Crystal  Space group  Case  Theory  Remark  Mean phonon energy E_ph for capture of a hole by the +1 charge state [meV]
2H-WSe₂  P6₃/mmc, No. 194  Moᵢ defect  HSE06  further charges may be stable  20